Simulation summary

| Crystal | Space group | Theory | Result |
|---|---|---|---|
| orthorhombic ErCoSi | #62 | DFT-r2SCAN | 5d-projected local density of states at the Fermi level per eV per erbium atom 0.57; 3d-projected local density of states at the Fermi level per eV per cobalt atom 0.81; 3p-projected local density of states at the Fermi level per eV per silicon atom 0.40 |
| orthorhombic NbNi₅Pt₆ | #65 | DFT-r2SCAN | 4d-projected local density of states at the Fermi level per eV per niobium atom 0.34; 3d-projected local density of states at the Fermi level per eV per nickel atom 1.12; 5d-projected local density of states at the Fermi level per eV per platinum atom 0.47 |
| tetragonal CaAg₄Au₈ | #139 | DFT-r2SCAN | 3d-projected local density of states at the Fermi level per eV per calcium atom 0.20; 4d-projected local density of states at the Fermi level per eV per silver atom 0.049; 5d-projected local density of states at the Fermi level per eV per gold atom 0.060 |
| monoclinic Fe₂Co₂Al₇ | #12 | DFT-r2SCAN | 3d-projected local density of states at the Fermi level per eV per iron atom 0.35; 3d-projected local density of states at the Fermi level per eV per cobalt atom 0.26; 3p-projected local density of states at the Fermi level per eV per aluminum atom 0.10 |
| cubic Mg₃ZrIr₄ | #229 | DFT-r2SCAN | 4d-projected local density of states at the Fermi level per eV per zirconium atom 0.26; 5d-projected local density of states at the Fermi level per eV per iridium atom 0.29 |
| tetragonal Hf₃Ag₅ | #123 | DFT-r2SCAN | 5d-projected local density of states at the Fermi level per eV per hafnium atom 1.02; 4d-projected local density of states at the Fermi level per eV per silver atom 0.034 |
| monoclinic Ca₄Pd₄Si₃ | #15 | DFT-r2SCAN | 3d-projected local density of states at the Fermi level per eV per calcium atom 0.25; 4d-projected local density of states at the Fermi level per eV per palladium atom 0.19; 3p-projected local density of states at the Fermi level per eV per silicon atom 0.50 |
| tetragonal MgVGe | #129 | DFT-r2SCAN | 3d-projected local density of states at the Fermi level per eV per vanadium atom 0.21; 4s-projected local density of states at the Fermi level per eV per germanium atom 0.003; 4p-projected local density of states at the Fermi level per eV per germanium atom 0.058 |
| Sr2LaAg3 | Cmmm | DFT-r2SCAN | 4d-projected local density of states at the Fermi level per eV per strontium atom 0.75; 5d-projected local density of states at the Fermi level per eV per lanthanum atom 1.33; 4f-projected local density of states at the Fermi level per eV per lanthanum atom 0.14; 4d-projected local density of states at the Fermi level per eV per silver atom 0.049 |
| Zr2TiNi3PdAs4 | Pm | DFT-r2SCAN | 4d-projected local density of states at the Fermi level per eV per zirconium atom 0.20; 3d-projected local density of states at the Fermi level per eV per titanium atom 0.34; 3d-projected local density of states at the Fermi level per eV per nickel atom 0.16; 4d-projected local density of states at the Fermi level per eV per palladium atom 0.068; 4s-projected local density of states at the Fermi level per eV per arsenic atom 0.004; 4p-projected local density of states at the Fermi level per eV per arsenic atom 0.062 |
| cubic NaAu₃Ge | #205 | DFT-r2SCAN | 5d-projected local density of states at the Fermi level per eV per gold atom 0.030; 4s-projected local density of states at the Fermi level per eV per germanium atom 0.036; 4p-projected local density of states at the Fermi level per eV per germanium atom 0.21 |
| orthorhombic Eu₄Ge₃Si | #25 | DFT-r2SCAN | 5d-projected local density of states at the Fermi level per eV per europium atom 0.44; 4f-projected local density of states at the Fermi level per eV per europium atom 0.93; 4s-projected local density of states at the Fermi level per eV per germanium atom 0.007; 4p-projected local density of states at the Fermi level per eV per germanium atom 0.17; 3p-projected local density of states at the Fermi level per eV per silicon atom 0.18 |
| tetragonal BaSr₃Mg₂ | #99 | DFT-r2SCAN | 5d-projected local density of states at the Fermi level per eV per barium atom 1.13; 4d-projected local density of states at the Fermi level per eV per strontium atom 1.01 |
| hexagonal BaSrPd₄In₂ | #187 | DFT-r2SCAN | 5d-projected local density of states at the Fermi level per eV per barium atom 0.50; 4d-projected local density of states at the Fermi level per eV per strontium atom 0.37; 4d-projected local density of states at the Fermi level per eV per palladium atom 0.20; 5s-projected local density of states at the Fermi level per eV per indium atom 0.053; 5p-projected local density of states at the Fermi level per eV per indium atom 0.69 |
| tetragonal TiPt₁₂In₃ | #123 | DFT-r2SCAN | 3d-projected local density of states at the Fermi level per eV per titanium atom 0.32; 5d-projected local density of states at the Fermi level per eV per platinum atom 0.77; 5s-projected local density of states at the Fermi level per eV per indium atom 0.11; 5p-projected local density of states at the Fermi level per eV per indium atom 0.095 |
| tetragonal MoNiPt₁₄ | #123 | DFT-r2SCAN | 4d-projected local density of states at the Fermi level per eV per molybdenum atom 1.08; 3d-projected local density of states at the Fermi level per eV per nickel atom 1.06; 5d-projected local density of states at the Fermi level per eV per platinum atom 1.07 |